Simulation summary

a learned potential, harmonic, on a structure that the potential relaxed and DFT didn't gives rhombohedral NaBa2As (R-3m, #166) (element: Na) an upper-to-lower edge frequency ratio of the lowest phonon band gap (machine-learning potential, 1 if no gap) of 1, an EZP (ML potential) of 15.8 meV/atom, a S_vib (298 K, MLIP) of 201.6 J/(mol K), an average vibrational frequency of Na from a machine-learning potential of 75 1/cm and an rms displacement of Na along one axis at 298 K from a machine-learned potential of 0.344 angstrom.
PET-MAD, harmonic (on a structure that the potential relaxed and DFT didn't) predicts that ZrRuH (P4/mmm) (element: H) has an upper-to-lower edge frequency ratio of the lowest phonon band gap (machine-learning potential, 1 if no gap) of 3.13, an EZP (ML potential) of 83.5 meV/atom, a S_vib (298 K, MLIP) of 67.5 J/(mol K), a constant-volume heat capacity CV at 298 K (MLIP, harmonic approximation) of 52.8 J/(mol K), an average vibrational frequency of H from a machine-learning potential of 1021 1/cm and an rms displacement of H along one axis at 298 K from a machine-learned potential of 0.142 angstrom.
a learned potential, harmonic, on a structure that the potential relaxed and DFT didn't gives tetragonal Pd4Be3Al (P4/mmm, #123) (element: Be) an upper-to-lower edge frequency ratio of the lowest phonon band gap (machine-learning potential, 1 if no gap) of 1, an EZP (ML potential) of 46.5 meV/atom, a S_vib (298 K, MLIP) of 204.8 J/(mol K), an average vibrational frequency of Be from a machine-learning potential of 382 1/cm and an rms displacement of Be along one axis at 298 K from a machine-learned potential of 0.092 angstrom.
a learned potential, harmonic, on a structure that the potential relaxed and DFT didn't predicts that rhombohedral Cs2Ba2Mg3(CO3)6 (R-3, #148) has an upper-to-lower edge frequency ratio of the lowest phonon band gap (machine-learning potential, 1 if no gap) of 1.05, an EZP (ML potential) of 98.9 meV/atom and a S_vib (298 K, MLIP) of 632 J/(mol K).
In experiments on KOH(H2O)2 (phase not stated), the standard entropy is 36 cal/(mol K) (298.15 K). PET-MAD, harmonic (on a structure that the potential relaxed and DFT didn't) gives tetragonal KOH·2H2O (P4mm, #99) an upper-to-lower edge frequency ratio of the lowest phonon band gap (machine-learning potential, 1 if no gap) of 1.22, an EZP (ML potential) of 194.5 meV/atom, a S_vib (298 K, MLIP) of 148.5 J/(mol K) and a constant-volume heat capacity CV at 298 K (MLIP, harmonic approximation) of 115.2 J/(mol K).
a learned potential, harmonic, on a structure that the potential relaxed and DFT didn't gives monoclinic Na2Mn5Ge2O10 (C2, #5) an upper-to-lower edge frequency ratio of the lowest phonon band gap (machine-learning potential, 1 if no gap) of 1.21, an EZP (ML potential) of 63.1 meV/atom and a S_vib (298 K, MLIP) of 408 J/(mol K).
a learned potential, harmonic, on a structure that the potential relaxed and DFT didn't predicts that cubic CsMgH3 (Pm-3m, #221) has an upper-to-lower edge frequency ratio of the lowest phonon band gap (machine-learning potential, 1 if no gap) of 1.74, an EZP (ML potential) of 101.5 meV/atom and a S_vib (298 K, MLIP) of 83.5 J/(mol K).
a learned potential, harmonic, on a structure that the potential relaxed and DFT didn't gives tetragonal SrCuI3 (I-4m2, #119) (element: Sr) an upper-to-lower edge frequency ratio of the lowest phonon band gap (machine-learning potential, 1 if no gap) of 1, an EZP (ML potential) of 15.0 meV/atom, a S_vib (298 K, MLIP) of 271.0 J/(mol K) and an average vibrational frequency of Sr from a machine-learning potential of 110 1/cm.
a learned potential, harmonic, on a structure that the potential relaxed and DFT didn't predicts that orthorhombic Bi2Al2Cr2O9 (Pbam, #55) has an upper-to-lower edge frequency ratio of the lowest phonon band gap (machine-learning potential, 1 if no gap) of 1.08, an EZP (ML potential) of 75.2 meV/atom and a S_vib (298 K, MLIP) of 266 J/(mol K).
a learned potential, harmonic, on a structure that the potential relaxed and DFT didn't gives cubic Ba3In3Ge20 (Pm-3n, #223) (element: Ba) an upper-to-lower edge frequency ratio of the lowest phonon band gap (machine-learning potential, 1 if no gap) of 1, an EZP (ML potential) of 27.1 meV/atom, a S_vib (298 K, MLIP) of 1022 J/(mol K), an average vibrational frequency of Ba from a machine-learning potential of 44 1/cm and an rms displacement of Ba along one axis at 298 K from a machine-learned potential of 0.178 angstrom.
PET-MAD, harmonic (on a structure that the potential relaxed and DFT didn't) predicts that monoclinic Cs2SnH2Cl4 (C2/m, #12) (element: Sn) has an upper-to-lower edge frequency ratio of the lowest phonon band gap (machine-learning potential, 1 if no gap) of 1.12, an EZP (ML potential) of 59.0 meV/atom, a S_vib (298 K, MLIP) of 342.9 J/(mol K), a constant-volume heat capacity CV at 298 K (MLIP, harmonic approximation) of 186.3 J/(mol K), an average vibrational frequency of Sn from a machine-learning potential of 110 1/cm and an rms displacement of Sn along one axis at 298 K from a machine-learned potential of 0.182 angstrom.
a learned potential, harmonic, on a structure that the potential relaxed and DFT didn't gives rhombohedral TlCaF3 (R-3, #148) an upper-to-lower edge frequency ratio of the lowest phonon band gap (machine-learning potential, 1 if no gap) of 1.03, an EZP (ML potential) of 35.5 meV/atom and a S_vib (298 K, MLIP) of 178.0 J/(mol K).